Simulation summary

Q: What does r2SCAN+rVV10 give for SrPuI4 in C2/m, #12?
A: The μ_0M is 0.27 T and the spin polarization ratio at the Fermi level is 100 %.

Q: What does N12-SX give for Cu2CdSiSSe3(0 1 0) in Cm, #8 (11.9 Å thin film)?
A: The calculated min. direct gap is 2.069 eV.

Task: estimate the r2SCAN+D3(BJ) result for Nb5O2 in I4/mmm, #139.
Answer: C33 402.7 GPa, C44 48.71 GPa and Poisson's ratio (Hill) 0.351

Task: estimate the r2SCAN+rVV10 result for BaRuSnP in P4/nmm.
Answer: absorption cross section per unit volume of a small sphere in water from 400 to 700 nm 21 μm²/μm³ and absorption cross section per unit volume of a small sphere in water from 700 to 1350 nm 6.8 μm²/μm³

Q: What does HSE06 give for Cs2RbKHf2Mo2N8 in P2_1, #4?
A: The calculated minimum direct band gap is 2.87 eV and the ρ is 5.33 g/cm³.

Q: What does r²SCAN give for Pd8Ga2Te in Immm, #71?
A: The Pd 4d electron count per atom (filled states) is 9.3, the Pd 4d-band center vs. E_F (occupied states) is -2.82 eV, the Ga 4s electron count per atom (filled states) is 1.2, the Ga 4s-band center vs. E_F (occupied states) is -7.01 eV, the Ga 4p electron count per atom (filled states) is 2.1 and the Ga 4p-band center vs. E_F (occupied states) is -3.59 eV.

Task: estimate the r2SCAN+rVV10 result for SrCa3Te4 in Cmmm, #65 (evaluated at temperature T = 600 K).
Answer: lattice thermal conductivity κ_L 3.5 W/m·K, isotopically pure κ_ph 3.5 W/m·K, polycrystalline lattice thermal conductivity (100 nm grain size) 2.3 W/m·K, phononic thermal diffusivity 2.8 mm²/s, C_V/V 1.24 MJ/(m³ K) and heat-capacity-weighted anharmonic linewidth-to-frequency ratio in percent 3.6

Q: What does HSE06 give for a gold atom occupying a cadmium lattice site (AuCd) in CdZn3S2Se2 in Cm, #8 (sublattice concentration 1/4) (remark: doubtful: a missing or small moment may come from starting with too little spin, or none)?
A: The calculated energy gap between occupied and unoccupied states is 0.000 eV.

Q: What does r2SCAN+rVV10 with HSE06 band edges give for an interstitial hydrogen atom (H_i) in HgZn2Se3 in Cc, #9 (at the allowed chemical potentials that minimize its formation energy)?
A: The formation energy (E_F = E_g/2) is 1.34 eV.

Task: estimate the r²SCAN result for K2SnO2 in P2_12_12_1, #19.
Answer: CBM effective mass 1.80 m_0

Task: estimate the PBEsol result for a thin film exposing the (0001) face of NbAu4 (~12 Å thick ({111} of the parent cubic lattice)).
Answer: DOS near E_F (about ±0.2 eV) 0.496 states/eV per atom

Task: estimate the vdW-DF2 result for VReFe4 in F-43m, #216 (+2% equibiaxial strain in (001)).
Answer: DOS near E_F (about ±0.2 eV) 1.668 states/eV per atom, spin polarization near the Fermi level 2.87 % and largest local spin magnetic moment μ_spin 1.423 Bohr magnetons

Q: What does HSE06 give for Cl on C's site in B4C in Cm (site 2a at 0.57 0 0.92)?
A: The (2-/0) transition level above the valence band is 3.13 eV and the (2-/0) transition level below the conduction band is 0.66 eV.

Task: estimate the r2SCAN+rVV10 result for AlH2P3O10·2H2O in P2/c, #13.
Answer: calculated band-gap energy 6.46 eV

Q: What does r²SCAN give for LiSr2Al(CN2)4 in C2/c, #15 (remark: without LO-TO splitting)?
A: The highest phonon wavenumber at q = 0 (without LO–TO splitting) is 2265 1/cm.

Q: What does r²SCAN give for TiCo4Ir in F-43m, #216?
A: The partial DOS of Ti 3d states at E_F per eV and Ti atom is 0.95, the partial DOS of Co 3d states at E_F per eV and Co atom is 0.58 and the partial DOS of Ir 5d states at E_F per eV and Ir atom is 0.34.

Task: estimate the r2SCAN+rVV10 result for a-SiC:H (32 at.% Si, 63 at.% C and 5 at.% H, ρ = 2.841 g/cm³) (remark: a learned potential made the glass).
Answer: harmonic specific heat at 100 K 0.145 J/(g K), harmonic specific heat at 150 K 0.306 J/(g K), harmonic specific heat at 200 K 0.469 J/(g K), harmonic specific heat at 250 K 0.619 J/(g K), harmonic specific heat at 300 K 0.749 J/(g K) and harmonic specific heat at 400 K 0.951 J/(g K)

Task: estimate the r2SCAN+U result for Mg5V3O8 in Cmcm.
Answer: largest atomic magnetic moment 2.18 Bohr magnetons, μ_0M 0.00 T and FM stabilisation energy against the most favourable competing order -226 meV per magnetic atom

Q: What does r²SCAN give for CaAg7Ga5 in Imm2, #44?
A: The Im ε_inter at ħω = 3 eV is 8.4 and the Im ε_inter at ħω = 5 eV is 4.3.

Task: estimate the HSE06 result for CuPtAg4 in C2/m, #12.
Answer: calculated band-gap energy 0.00 eV

Task: estimate the r²SCAN result for inverse Heusler Fe2CoAl.
Answer: atomic volume 11.7 Å3/atom

Q: What does r2SCAN + spin-orbit coupling give for Na5CuAs2 in P6_3/mmc, #194?
A: The bandgap (r2SCAN, SOC included) is 0.67 eV.

Task: estimate the r2SCAN with HSE06 band edges result for a nitrogen atom occupying an oxygen lattice site (NO) in TiSn9O20 in C2/m, #12 (atomic position 4i: 0.06, 0, 0.25) (remark: further charges may be stable).
Answer: zero-phonon line for hole capture in charge state -1 2.16 eV, lattice relaxation energy for hole capture by the -1 charge state 1.08 eV, mean phonon energy of the q → q + 1 hole-capture transition with q = -1 59 meV, lower bound on the Huang–Rhys factor S for hole capture in charge state -1 18.4, classical NMP hole-capture barrier (initial charge state -1) 0.27 eV and peak photon energy emitted if hole capture by the -1 charge state is radiative 1.08 eV

Task: estimate the r²SCAN result for Rb2SnTe3O12 in R-3m, #166.
Answer: r2SCAN-calculated gap in the absence of spin-orbit effects 1.75 eV

Task: estimate the HSE06 result for Sr2InZrO6 in P21/c.
Answer: highest O on-site moment magnitude within atom-centered spheres 0.23 Bohr magnetons

Task: estimate the r²SCAN result for FeNi3 in C2/m, #12.
Answer: ħω_p 6.58 eV, RMS Fermi velocity 4.31 ×10⁵ m/s, ρλ 6.71 ×10⁻¹⁶ Ω m², min. plasma freq. 6.02 eV, ħω_p (max) 7.32 eV and ρλ along the most favorable axis 4.69 ×10⁻¹⁶ Ω m²

Task: estimate the r2SCAN+U result for MnAl2O4 in Imma, #74.
Answer: electric field gradient V_zz at Mn -2.78 ×10²¹ V/m², (V_xx − V_yy)/V_zz at the Mn site 0.59, magnitude of C_Q(Mn) 22.2 MHz and max. NQR freq. (Mn) 6.29 MHz

Task: estimate the r2SCAN with HSE06 band edges result for a cobalt atom occupying a tantalum lattice site (CoTa) in gamma-TaON (atomic position 4i: 0.19, 0, 0.8).
Answer: (2-/-) double acceptor level above the valence band 1.52 eV, (2-/-) double acceptor level below the conduction band 1.85 eV, (3-/2-) triple acceptor level above the valence band 2.04 eV, (3-/2-) triple acceptor level below the conduction band 1.34 eV, (4-/3-) transition level above the valence band 3.30 eV and (4-/3-) transition level below the conduction band 0.08 eV

Task: estimate the r2SCAN + spin-orbit coupling result for InS in R3m.
Answer: undoped a-axis Seebeck coefficient at 900 K -603 μV K⁻¹ and undoped c-axis Seebeck coefficient at 900 K 29 μV K⁻¹

Q: What does r2SCAN+rVV10 give for Ca4PtBiO in I4mm, #107?
A: The Im ε_inter at ħω = 3 eV is 13 and the Im ε_inter at ħω = 5 eV is 6.5.

Q: What does r²SCAN give for Fr(O2)4 in Immm, #71?
A: The net magnetization is 0.11 μ_B/atom.

Task: estimate the r2SCAN+rVV10 result for a LaCu2(10-11)/CrN(100) junction.
Answer: shortest nearest-neighbour distance across the interface 1.98 angstrom and interface dipole potential step ΔV -0.67 eV